Task: estimate the DFT-r2SCAN result for Fe2IrSi in P4mm, tetragonal.
Answer: real permittivity ε′ at 633 nm -3.8 and dielectric loss factor ε″ at 633 nm wavelength 27

Task: estimate the DFT-r2SCAN result for CaY4Pt5 in P4/mmm.
Answer: real permittivity ε′ at 633 nm -6.2 and dielectric loss factor ε″ at 633 nm wavelength 12

Q: What does DFT-r2SCAN give for LaAuIn in P-62m?
A: The real permittivity ε′ at 633 nm is -4.0 and the dielectric loss factor ε″ at 633 nm wavelength is 26.

Q: What does DFT-r2SCAN give for HfCuZn in Immm, orthorhombic?
A: The real permittivity ε′ at 633 nm is -6.6 and the dielectric loss factor ε″ at 633 nm wavelength is 24.

Task: estimate the DFT-r2SCAN result for Pd2Zn2In in P4/mbm, tetragonal.
Answer: real permittivity ε′ at 633 nm -9.5 and dielectric loss factor ε″ at 633 nm wavelength 13

Task: estimate the DFT-r2SCAN result for Zr4Al in I4/m, tetragonal.
Answer: real permittivity ε′ at 633 nm -3.1 and dielectric loss factor ε″ at 633 nm wavelength 25

Q: What does DFT-r2SCAN give for Ca6Pd5Cu in Immm?
A: The real permittivity ε′ at 633 nm is -12 and the dielectric loss factor ε″ at 633 nm wavelength is 7.6.

Q: What does DFT-r2SCAN give for TiPd6Te in P4/mmm, tetragonal?
A: The real permittivity ε′ at 633 nm is 0.52 and the dielectric loss factor ε″ at 633 nm wavelength is 31.

Task: estimate the DFT-r2SCAN result for La2Rh3CuGa4 in P-4m2, tetragonal.
Answer: real permittivity ε′ at 633 nm -2.9 and dielectric loss factor ε″ at 633 nm wavelength 18

Q: What does DFT-r2SCAN give for Au4AlSn in C2/m?
A: The real permittivity ε′ at 633 nm is -16 and the dielectric loss factor ε″ at 633 nm wavelength is 20.

Q: What does DFT-r2SCAN give for Sc2RhGe2 in P4/mbm, tetragonal?
A: The real permittivity ε′ at 633 nm is 11 and the dielectric loss factor ε″ at 633 nm wavelength is 16.

Task: estimate the DFT-r2SCAN result for YPt3Si in P4mm, tetragonal.
Answer: real permittivity ε′ at 633 nm -8.0 and dielectric loss factor ε″ at 633 nm wavelength 22

Q: What does DFT-r2SCAN give for NdCo2Ge2 in I4/mmm, tetragonal?
A: The real permittivity ε′ at 633 nm is 3.5 and the dielectric loss factor ε″ at 633 nm wavelength is 13.

Task: estimate the DFT-r2SCAN result for CoRuAlSi in Pmmm, orthorhombic.
Answer: real permittivity ε′ at 633 nm 9.0 and dielectric loss factor ε″ at 633 nm wavelength 17

Q: What does DFT-r2SCAN give for Y2PtZn5 in Cmcm, orthorhombic?
A: The real permittivity ε′ at 633 nm is -16 and the dielectric loss factor ε″ at 633 nm wavelength is 14.

Task: estimate the DFT-r2SCAN result for BaCu3As2 in C2/m, monoclinic.
Answer: real permittivity ε′ at 633 nm 8.9 and dielectric loss factor ε″ at 633 nm wavelength 9.0

Q: What does DFT-r2SCAN give for Ir5CuGa4 in P4/mmm, tetragonal?
A: The real permittivity ε′ at 633 nm is 0.88 and the dielectric loss factor ε″ at 633 nm wavelength is 18.

Q: What does DFT-r2SCAN give for Ni6Ga2N in P4/mmm?
A: The real permittivity ε′ at 633 nm is -0.89 and the dielectric loss factor ε″ at 633 nm wavelength is 14.

Task: estimate the DFT-r2SCAN result for SrRhCuSb2 in P4/nmm, tetragonal.
Answer: real permittivity ε′ at 633 nm -3.1 and dielectric loss factor ε″ at 633 nm wavelength 7.9

Q: What does DFT-r2SCAN give for Sr2Ir12Si7 in P-3, trigonal?
A: The real permittivity ε′ at 633 nm is 0.91 and the dielectric loss factor ε″ at 633 nm wavelength is 23.

Q: What does r²SCAN+rVV10 give for Li4Ba3Bi4 in Immm, orthorhombic?
A: The real permittivity ε′ at 633 nm is 14 and the dielectric loss factor ε″ at 633 nm wavelength is 4.1.

Task: estimate the DFT-r2SCAN result for Y2IrGe2 in P4/mbm, tetragonal.
Answer: real permittivity ε′ at 633 nm 11 and dielectric loss factor ε″ at 633 nm wavelength 13

Task: estimate the DFT-r2SCAN result for BaYGa in P4/nmm.
Answer: real permittivity ε′ at 633 nm 8.3 and dielectric loss factor ε″ at 633 nm wavelength 21

Task: estimate the DFT-r2SCAN result for Ag5Ga4 in I4/mmm, tetragonal.
Answer: real permittivity ε′ at 633 nm -30 and dielectric loss factor ε″ at 633 nm wavelength 19

Q: What does DFT-r2SCAN give for HfTi2PtN in P4/mmm, tetragonal?
A: The real permittivity ε′ at 633 nm is 1.5 and the dielectric loss factor ε″ at 633 nm wavelength is 18.

Task: estimate the DFT-r2SCAN result for SrIrAl11 in C2/m.
Answer: real permittivity ε′ at 633 nm -17 and dielectric loss factor ε″ at 633 nm wavelength 31

Task: estimate the DFT-r2SCAN result for Sr2Zn3Ga2 in C2/m, monoclinic.
Answer: real permittivity ε′ at 633 nm -6.5 and dielectric loss factor ε″ at 633 nm wavelength 13

Task: estimate the DFT-r2SCAN result for CaCu5Ga7 in Imm2, orthorhombic.
Answer: real permittivity ε′ at 633 nm -15 and dielectric loss factor ε″ at 633 nm wavelength 33

Q: What does DFT-r2SCAN give for Ti2GeC MAX phase in P63/mmc, hexagonal?
A: The real permittivity ε′ at 633 nm is 4.9 and the dielectric loss factor ε″ at 633 nm wavelength is 18.

Task: estimate the r²SCAN+rVV10 result for BaYTe2 in R3m, rhombohedral.
Answer: real permittivity ε′ at 633 nm 3.2 and dielectric loss factor ε″ at 633 nm wavelength 1.4

Task: estimate the DFT-r2SCAN result for V3Ru in Cmcm, orthorhombic.
Answer: real permittivity ε′ at 633 nm -2.3 and dielectric loss factor ε″ at 633 nm wavelength 36